| formula | space group | functional | d_max from Ca to its first coordination shell [angstrom] |
|---|---|---|---|
| potassium calcium bromide KCaBr3 | Cmcm | HSE | 2.927 |